{"compound": "Cl3FeOZn", "space_group": "Pmmn, #59", "method": "the RPA on the spins' coupling (on r2SCAN+U's orbitals)", "RPA energy difference ΔE = E(AFM) − E(FM) [meV per magnetic atom]": -132}